Computed values

| crystal | symmetry | functional | result |
|---|---|---|---|
| trigonal Cd1 O6 Te1 Ti1 | P-31c, No. 163 | PBEsol | volume of the unit cell (Z = 2) 221.9 Å³ |
| trigonal Al1 Fe8 Nb3 | P3m1, No. 156 | r2SCAN | volume of the unit cell 160.4 Å³; number of formula units Z 1; volume per atom 13.37 Å³ |
| orthorhombic magnesium silicon nitride | - | PET-OMat-S (machine-learned potential) | volume of the unit cell 173.7 Å³; number of atoms in the cell 16 |
| sinoite (disilicon dinitride oxide) | - | PET-OMat-S (machine-learned potential) | volume of the unit cell (20 atoms) 243.1 Å³ |
| Al6Si5 | R-3c | HSE06 | volume of the unit cell (hexagonal axes, Z = 6) 1264 Å³ |
| rock-salt RbF | Fm-3m | r2SCAN | volume of the unit cell (Z = 4) 179.0 Å³ |
| monoclinic Ba(BrO3)2 (barium bromate) | C2/c, No. 15 | r2SCAN | volume of the unit cell (Z = 4) 654.1 Å³ |
| SrCaTi2O6 | Cmcm | revPBE | volume of the unit cell 481.4 Å³; number of formula units Z 4; volume per atom 12.04 Å³ |